formula	symmetry	functional	result
Pt₆NiZn₂	Fmmm, #69	PET-OMat-S (machine-learned potential)	unit cell volume 526.7 Å³; number of formula units Z 4
BaPb₅	P6/mmm, #191	PBEsol	unit cell volume 191.3 Å³; number of formula units Z 1
Al₄P₂AsSb	P3m1, #156	GFN1-xTB (tight binding)	unit cell volume 178.0 Å³; number of formula units Z 1
NaMnCl₃	R3̄, #148	r2SCAN+U+rVV10	unit cell volume (hexagonal axes, Z = 6) 686.4 Å³
AgCrF7	C2/m	r2SCAN+U+rVV10	unit cell volume 527.4 Å³; number of atoms in the cell 36
InGa₄Sb₅	R3m, #160	PBEsol	unit cell volume (hexagonal axes) 893.0 Å³; number of formula units Z 3
Pt	-	PBE	unit cell volume 62.45 Å³; number of atoms in the cell 4
YCr₃Fe₄O₁₂	C2/m, #12	PBE+U	unit cell volume 426.0 Å³; number of formula units Z 2
AlGaAs₂	P3m1, #156	SevenNet-l3i5+D3(BJ) (machine-learned potential)	unit cell volume 91.46 Å³; number of formula units Z 1
Ga₄Al₃Sb₂As₅	R3m, #160	GFN1-xTB (tight binding)	unit cell volume (hexagonal axes) 1017 Å³; number of formula units Z 3; volume per atom 24.21 Å³
W₃MoO₁₂	Pmm2, #25	r2SCAN	unit cell volume (16 atoms) 223.8 Å³; volume per atom 13.99 Å³
Fe₇Pt	Pmmm, #47	PBEsol	unit cell volume (8 atoms) 94.32 Å³
Sr₂SnPbO₆	P4mm, #99	SevenNet-0 (machine-learned potential)	unit cell volume 149.9 Å³; number of atoms in the cell 10
BaTaNbS₆	P3, #143	r2SCAN+rVV10	unit cell volume (9 atoms) 219.2 Å³; volume per atom 24.35 Å³
V₄O₅F₇	P1, #1	r2SCAN+U	unit cell volume (Z = 1) 197.1 Å³
CoNpI₆	C2/m, #12	r2SCAN+U+rVV10	unit cell volume (16 atoms) 631.0 Å³
CO₂	P4₂/mnm, #136	vdW-DF	unit cell volume (Z = 2) 88.38 Å³
Nb6CoGa3	Amm2	r2SCAN	unit cell volume 329.8 Å³; number of atoms in the cell 20; volume per atom 16.49 Å³
dolomite-type SrSn(BO₃)₂	R3̄, #148	r2SCAN	unit cell volume (hexagonal axes, Z = 3) 357.6 Å³; volume per atom 11.92 Å³
Ni4GeSi	Pmmn	PBE	unit cell volume 137.9 Å³; number of atoms in the cell 12
Pb₃ZrHf₂O₉	Amm2, #38	PBE	unit cell volume 440.0 Å³; number of formula units Z 2
DyCu₂Ge₂	I4/mmm, #139	r2SCAN	unit cell volume 165.7 Å³; number of formula units Z 2
Ta₄BP	I422, #97	r2SCAN	unit cell volume (12 atoms) 174.5 Å³
Nb₅Mo₃	P4/mmm, #123	HSE06	unit cell volume (Z = 1) 134.2 Å³; volume per atom 16.78 Å³
Ga₂PAs	P4̄m2, #115	r2SCAN+D4	unit cell volume (8 atoms) 169.7 Å³
SrZn₂In	R3m, #160	r2SCAN+SOC	unit cell volume (hexagonal axes, Z = 3) 300.9 Å³; volume per atom 25.07 Å³
Cu₃Zn₃In	I4mm, #107	r2SCAN	unit cell volume (Z = 2) 196.6 Å³; volume per atom 14.04 Å³
PtHg₄Cu₃	Pmmm, #47	r2SCAN	unit cell volume (8 atoms) 133.0 Å³
BiSb₅SeTe₈	Cm, #8	rVV10	unit cell volume 1021 Å³; number of atoms in the cell 30; volume per atom 34.02 Å³
Pt₂CuZn	I4/mmm, #139	PET-OMAD-S (machine-learned potential)	unit cell volume (Z = 2) 108.5 Å³
FeGa₂Te₄	P4̄2m, #111	PBE	unit cell volume 217.6 Å³; number of formula units Z 1; volume per atom 31.08 Å³
VCo₂B₄	Immm, #71	PBEsol	unit cell volume (14 atoms) 106.6 Å³